{"formula": "monoclinic Pd3Ag2Au", "sg": "P21/m", "xc": "r²SCAN", "orbital-resolved DOS at E_F for Pd 4d (eV⁻¹ per Pd atom)": 0.69, "orbital-resolved DOS at E_F for Ag 4d (eV⁻¹ per Ag atom)": 0.074, "orbital-resolved DOS at E_F for Au 5d (eV⁻¹ per Au atom)": 0.14}
{"formula": "Ba2ScPd4Sb3", "sg": "P-4m2", "xc": "r²SCAN", "orbital-resolved DOS at E_F for Ba 5d (eV⁻¹ per Ba atom)": 0.46, "orbital-resolved DOS at E_F for Sc 3d (eV⁻¹ per Sc atom)": 0.85, "orbital-resolved DOS at E_F for Pd 4d (eV⁻¹ per Pd atom)": 0.25, "orbital-resolved DOS at E_F for Sb 5s (eV⁻¹ per Sb atom)": 0.033, "orbital-resolved DOS at E_F for Sb 5p (eV⁻¹ per Sb atom)": 0.46}
{"formula": "tetragonal Yb5Ir3", "sg": "P4/ncc", "xc": "r²SCAN", "orbital-resolved DOS at E_F for Yb 5d (eV⁻¹ per Yb atom)": 0.27, "orbital-resolved DOS at E_F for Yb 4f (eV⁻¹ per Yb atom)": 3.50, "orbital-resolved DOS at E_F for Ir 5d (eV⁻¹ per Ir atom)": 0.34}
{"formula": "monoclinic AgSbSe2", "sg": "Cm", "xc": "r²SCAN+rVV10", "orbital-resolved DOS at E_F for Ag 4d (eV⁻¹ per Ag atom)": 0.011, "orbital-resolved DOS at E_F for Sb 5s (eV⁻¹ per Sb atom)": 0.007, "orbital-resolved DOS at E_F for Sb 5p (eV⁻¹ per Sb atom)": 0.017, "orbital-resolved DOS at E_F for Se 4p (eV⁻¹ per Se atom)": 0.025}
{"formula": "Hf2ZrNb", "sg": "P4/mmm", "xc": "r²SCAN", "orbital-resolved DOS at E_F for Hf 5d (eV⁻¹ per Hf atom)": 1.16, "orbital-resolved DOS at E_F for Zr 4d (eV⁻¹ per Zr atom)": 1.44, "orbital-resolved DOS at E_F for Nb 4d (eV⁻¹ per Nb atom)": 1.18}
{"formula": "orthorhombic Ta2MoMn", "sg": "Pmma", "xc": "r²SCAN", "orbital-resolved DOS at E_F for Ta 5d (eV⁻¹ per Ta atom)": 0.25, "orbital-resolved DOS at E_F for Mo 4d (eV⁻¹ per Mo atom)": 0.81, "orbital-resolved DOS at E_F for Mn 3d (eV⁻¹ per Mn atom)": 0.80}
{"formula": "monoclinic FeNiPd", "sg": "C2/m", "xc": "r²SCAN", "orbital-resolved DOS at E_F for Fe 3d (eV⁻¹ per Fe atom)": 0.60, "orbital-resolved DOS at E_F for Ni 3d (eV⁻¹ per Ni atom)": 0.63, "orbital-resolved DOS at E_F for Pd 4d (eV⁻¹ per Pd atom)": 0.24}
{"formula": "Ti3PdO", "sg": "Cmcm", "xc": "r²SCAN", "orbital-resolved DOS at E_F for Ti 3d (eV⁻¹ per Ti atom)": 0.92, "orbital-resolved DOS at E_F for Pd 4d (eV⁻¹ per Pd atom)": 0.25, "orbital-resolved DOS at E_F for O 2p (eV⁻¹ per O atom)": 0.038}
{"formula": "monoclinic Ta4Mo3", "sg": "C2/m", "xc": "r²SCAN", "orbital-resolved DOS at E_F for Ta 5d (eV⁻¹ per Ta atom)": 0.54, "orbital-resolved DOS at E_F for Mo 4d (eV⁻¹ per Mo atom)": 0.49}
{"formula": "trigonal Li7Pb2", "sg": "P-3m1", "xc": "r²SCAN", "orbital-resolved DOS at E_F for Pb 6s (eV⁻¹ per Pb atom)": 0.011, "orbital-resolved DOS at E_F for Pb 6p (eV⁻¹ per Pb atom)": 0.84}
{"formula": "orthorhombic ScCo2Sn2", "sg": "Pmmn", "xc": "r²SCAN", "orbital-resolved DOS at E_F for Sc 3d (eV⁻¹ per Sc atom)": 0.39, "orbital-resolved DOS at E_F for Co 3d (eV⁻¹ per Co atom)": 0.76, "orbital-resolved DOS at E_F for Sn 5s (eV⁻¹ per Sn atom)": 0.024, "orbital-resolved DOS at E_F for Sn 5p (eV⁻¹ per Sn atom)": 0.27}
{"formula": "tetragonal Ta5Si3", "xc": "r²SCAN", "orbital-resolved DOS at E_F for Ta 5d (eV⁻¹ per Ta atom)": 0.46, "orbital-resolved DOS at E_F for Si 3p (eV⁻¹ per Si atom)": 0.070}
{"formula": "monoclinic Ca4IrAu", "sg": "C2/c", "xc": "r²SCAN", "orbital-resolved DOS at E_F for Ca 3d (eV⁻¹ per Ca atom)": 0.35, "orbital-resolved DOS at E_F for Ir 5d (eV⁻¹ per Ir atom)": 0.18, "orbital-resolved DOS at E_F for Au 5d (eV⁻¹ per Au atom)": 0.031}
{"formula": "orthorhombic Ti3NiIr2ZnAl2", "sg": "Amm2", "xc": "r²SCAN", "orbital-resolved DOS at E_F for Ti 3d (eV⁻¹ per Ti atom)": 0.69, "orbital-resolved DOS at E_F for Ni 3d (eV⁻¹ per Ni atom)": 0.49, "orbital-resolved DOS at E_F for Ir 5d (eV⁻¹ per Ir atom)": 0.25, "orbital-resolved DOS at E_F for Zn 3d (eV⁻¹ per Zn atom)": 0.010, "orbital-resolved DOS at E_F for Al 3p (eV⁻¹ per Al atom)": 0.39}
{"formula": "trigonal NiPt7Cu4", "sg": "P-3m1", "xc": "r²SCAN", "orbital-resolved DOS at E_F for Ni 3d (eV⁻¹ per Ni atom)": 0.52, "orbital-resolved DOS at E_F for Pt 5d (eV⁻¹ per Pt atom)": 0.69, "orbital-resolved DOS at E_F for Cu 3d (eV⁻¹ per Cu atom)": 0.24}
{"formula": "tetragonal ZrV2Al5", "sg": "I4/mmm", "xc": "r²SCAN", "orbital-resolved DOS at E_F for Zr 4d (eV⁻¹ per Zr atom)": 0.73, "orbital-resolved DOS at E_F for V 3d (eV⁻¹ per V atom)": 1.21, "orbital-resolved DOS at E_F for Al 3p (eV⁻¹ per Al atom)": 0.20}
{"formula": "monoclinic SrGaSn3", "sg": "C2/m", "xc": "r²SCAN", "orbital-resolved DOS at E_F for Sr 4d (eV⁻¹ per Sr atom)": 0.24, "orbital-resolved DOS at E_F for Ga 4s (eV⁻¹ per Ga atom)": 0.056, "orbital-resolved DOS at E_F for Ga 4p (eV⁻¹ per Ga atom)": 0.27, "orbital-resolved DOS at E_F for Sn 5s (eV⁻¹ per Sn atom)": 0.059, "orbital-resolved DOS at E_F for Sn 5p (eV⁻¹ per Sn atom)": 0.37}
{"formula": "monoclinic AgGaAl2", "sg": "C2/c", "xc": "r²SCAN", "orbital-resolved DOS at E_F for Ag 4d (eV⁻¹ per Ag atom)": 0.071, "orbital-resolved DOS at E_F for Ga 4s (eV⁻¹ per Ga atom)": 0.12, "orbital-resolved DOS at E_F for Ga 4p (eV⁻¹ per Ga atom)": 0.31, "orbital-resolved DOS at E_F for Al 3p (eV⁻¹ per Al atom)": 0.22}
{"formula": "monoclinic Y8NiCu2", "sg": "C2/m", "xc": "r²SCAN", "orbital-resolved DOS at E_F for Y 4d (eV⁻¹ per Y atom)": 0.77, "orbital-resolved DOS at E_F for Ni 3d (eV⁻¹ per Ni atom)": 0.39, "orbital-resolved DOS at E_F for Cu 3d (eV⁻¹ per Cu atom)": 0.076}
{"formula": "trigonal YRhPt2Ge2", "sg": "P-3m1", "xc": "r²SCAN", "orbital-resolved DOS at E_F for Y 4d (eV⁻¹ per Y atom)": 0.52, "orbital-resolved DOS at E_F for Rh 4d (eV⁻¹ per Rh atom)": 0.57, "orbital-resolved DOS at E_F for Pt 5d (eV⁻¹ per Pt atom)": 0.19, "orbital-resolved DOS at E_F for Ge 4s (eV⁻¹ per Ge atom)": 0.035, "orbital-resolved DOS at E_F for Ge 4p (eV⁻¹ per Ge atom)": 0.31}
{"formula": "orthorhombic Ca2NiZn2", "sg": "Ibam", "xc": "r²SCAN", "orbital-resolved DOS at E_F for Ca 3d (eV⁻¹ per Ca atom)": 0.35, "orbital-resolved DOS at E_F for Ni 3d (eV⁻¹ per Ni atom)": 0.35, "orbital-resolved DOS at E_F for Zn 3d (eV⁻¹ per Zn atom)": 0.004}
{"formula": "BaSrIn4", "sg": "Imm2", "xc": "r²SCAN", "orbital-resolved DOS at E_F for Ba 5d (eV⁻¹ per Ba atom)": 0.18, "orbital-resolved DOS at E_F for Sr 4d (eV⁻¹ per Sr atom)": 0.15, "orbital-resolved DOS at E_F for In 5s (eV⁻¹ per In atom)": 0.037, "orbital-resolved DOS at E_F for In 5p (eV⁻¹ per In atom)": 0.16}
{"formula": "tetragonal V2CuSn", "sg": "P4/mmm", "xc": "r²SCAN", "orbital-resolved DOS at E_F for V 3d (eV⁻¹ per V atom)": 0.56, "orbital-resolved DOS at E_F for Cu 3d (eV⁻¹ per Cu atom)": 0.088, "orbital-resolved DOS at E_F for Sn 5s (eV⁻¹ per Sn atom)": 0.023, "orbital-resolved DOS at E_F for Sn 5p (eV⁻¹ per Sn atom)": 0.19}
{"formula": "tetragonal Mo2NiB2", "xc": "r²SCAN", "orbital-resolved DOS at E_F for Mo 4d (eV⁻¹ per Mo atom)": 0.64, "orbital-resolved DOS at E_F for Ni 3d (eV⁻¹ per Ni atom)": 0.47, "orbital-resolved DOS at E_F for B 2p (eV⁻¹ per B atom)": 0.070}
{"formula": "tetragonal HfAl2", "sg": "I41/amd", "xc": "r²SCAN", "orbital-resolved DOS at E_F for Hf 5d (eV⁻¹ per Hf atom)": 0.44, "orbital-resolved DOS at E_F for Al 3p (eV⁻¹ per Al atom)": 0.10}
{"formula": "monoclinic ZrGa2Al3", "sg": "C2/c", "xc": "r²SCAN", "orbital-resolved DOS at E_F for Zr 4d (eV⁻¹ per Zr atom)": 0.73, "orbital-resolved DOS at E_F for Ga 4s (eV⁻¹ per Ga atom)": 0.066, "orbital-resolved DOS at E_F for Ga 4p (eV⁻¹ per Ga atom)": 0.19, "orbital-resolved DOS at E_F for Al 3p (eV⁻¹ per Al atom)": 0.18}
{"formula": "monoclinic Ba4IrAg", "sg": "C2/c", "xc": "r²SCAN", "orbital-resolved DOS at E_F for Ba 5d (eV⁻¹ per Ba atom)": 0.40, "orbital-resolved DOS at E_F for Ir 5d (eV⁻¹ per Ir atom)": 0.091, "orbital-resolved DOS at E_F for Ag 4d (eV⁻¹ per Ag atom)": 0.012}
{"formula": "orthorhombic ScRh6Al5", "sg": "Cmmm", "xc": "r²SCAN", "orbital-resolved DOS at E_F for Sc 3d (eV⁻¹ per Sc atom)": 0.19, "orbital-resolved DOS at E_F for Rh 4d (eV⁻¹ per Rh atom)": 0.27, "orbital-resolved DOS at E_F for Al 3p (eV⁻¹ per Al atom)": 0.14}
{"formula": "tetragonal Ca7Ni4Si13", "sg": "P4/m", "xc": "r²SCAN", "orbital-resolved DOS at E_F for Ca 3d (eV⁻¹ per Ca atom)": 0.27, "orbital-resolved DOS at E_F for Ni 3d (eV⁻¹ per Ni atom)": 0.39, "orbital-resolved DOS at E_F for Si 3p (eV⁻¹ per Si atom)": 0.30}
{"formula": "MgAgAl2", "sg": "Cmcm", "xc": "r²SCAN", "orbital-resolved DOS at E_F for Ag 4d (eV⁻¹ per Ag atom)": 0.037, "orbital-resolved DOS at E_F for Al 3p (eV⁻¹ per Al atom)": 0.32}
{"formula": "NiRh2PtAl4", "sg": "R-3m", "xc": "r²SCAN", "orbital-resolved DOS at E_F for Ni 3d (eV⁻¹ per Ni atom)": 1.24, "orbital-resolved DOS at E_F for Rh 4d (eV⁻¹ per Rh atom)": 0.78, "orbital-resolved DOS at E_F for Pt 5d (eV⁻¹ per Pt atom)": 0.30, "orbital-resolved DOS at E_F for Al 3p (eV⁻¹ per Al atom)": 0.28}
{"formula": "LaMn6Ge6", "sg": "Amm2", "xc": "r²SCAN", "orbital-resolved DOS at E_F for La 5d (eV⁻¹ per La atom)": 0.49, "orbital-resolved DOS at E_F for La 4f (eV⁻¹ per La atom)": 0.061, "orbital-resolved DOS at E_F for Mn 3d (eV⁻¹ per Mn atom)": 0.43, "orbital-resolved DOS at E_F for Ge 4s (eV⁻¹ per Ge atom)": 0.028, "orbital-resolved DOS at E_F for Ge 4p (eV⁻¹ per Ge atom)": 0.16}